Computed values

* CoCu2 [P2/m]: PBEsol+DMFT electronic heat capacity coefficient γ 41.10 mJ/(mol K²)
* Nb7P4 [C2/m]: r2SCAN meta-GGA energy above hull 0.0 meV/atom, cohesive energy 6.30 eV/atom, states at Fermi level 0.53 per eV per atom, unenhanced Sommerfeld coefficient 13.8 mJ/(mol K²), density 7.41 g/cm³
* NbTe2 [R3m]: r2SCAN+rVV10 energy above hull 0.0 meV/atom, cohesive energy 4.47 eV/atom, states at Fermi level 0.41 per eV per atom, unenhanced Sommerfeld coefficient 2.88 mJ/(mol K²), density 6.98 g/cm³, formation energy with spin-orbit coupling -0.539 eV/atom; vs measured: NbTe2 (C2/m): Sommerfeld coefficient = 3 mJ/(mol K²); NbTe2 (hexagonal): density = 7.6 g/cm³ (298 K)
* Ag6SbF12 [R-3]: r2SCAN meta-GGA vibrational entropy (50 K) 131 J/(mol K), vibrational entropy (100 K) 289 J/(mol K), vibrational entropy (200 K) 524 J/(mol K), vibrational entropy (298 K) 688 J/(mol K), vibrational entropy (600 K) 999 J/(mol K), vibrational entropy (1000 K) 1237 J/(mol K)